DFT results

At the DFT-LDA level, SnSi2 (space group P3m1, trigonal) shows a unit-cell volume of 289.1 Å³ and a number of atoms in the cell of 12.
At the PET-OMat-S (machine-learned potential) level, TiTaNiAu (space group P4mm) shows a unit-cell volume of 62.80 Å³ and a number of formula units Z of 1.
According to GGA-PBEsol, BaSrCo4O8 (space group P-3) has a unit-cell volume of 194.5 Å³, a number of formula units Z of 1 and a volume per atom of 13.89 Å³.
According to GGA-PBEsol, NbMoHfTiO8 (space group P2) has a unit-cell volume (Z = 1) of 152.2 Å³.
At the r²SCAN level, CaCdCl2F2 (space group P4mm, tetragonal) shows a unit-cell volume of 99.60 Å³ and a number of atoms in the cell of 6.
According to r2SCAN+rVV10, beta-KBiSe2 has a unit-cell volume (hexagonal axes) of 359.5 Å³ and a number of formula units Z of 3.
According to PBE+U, AgMn3F10 (space group Fddd) has a unit-cell volume of 1634 Å³ and a number of atoms in the cell of 112.
According to HSE, Ba3GaO5 (space group I4/mcm, tetragonal) has a unit-cell volume of 617.0 Å³, a number of atoms in the cell of 36 and a volume per atom of 17.14 Å³.
According to r²SCAN, BaAl2O4 (barium aluminum oxide) (space group Ima2, orthorhombic) has a unit-cell volume of 407.1 Å³ and a number of atoms in the cell of 28.
According to r²SCAN, In2CS (space group I-42d, tetragonal) has a unit-cell volume of 332.2 Å³ and a number of formula units Z of 4.
At the HSE level, CsBiO2 (space group C2/c, monoclinic) shows a unit-cell volume of 405.0 Å³, a number of formula units Z of 4 and a volume per atom of 25.31 Å³.
According to rVV10, Sr2Pd3In (space group R-3m, rhombohedral) has a unit-cell volume (hexagonal axes, 18 atoms) of 411.3 Å³.
At the rev-vdW-DF2 level, ZrSn2Se6 (space group P-31c, trigonal) shows a unit-cell volume (18 atoms) of 472.8 Å³ and a volume per atom of 26.27 Å³.
At the r2SCAN+rVV10 level, MgCd2SnSe4 (space group Imm2, orthorhombic) shows a unit-cell volume (Z = 2) of 447.5 Å³.
According to MACE-MPA-0 (machine-learned potential), NiTi (space group P31m, trigonal) has a unit-cell volume of 243.7 Å³ and a number of atoms in the cell of 18.
At the HSE06+D3 level, Bi6Se4S2Te3 (space group Cm, monoclinic) shows a unit-cell volume (30 atoms) of 912.0 Å³.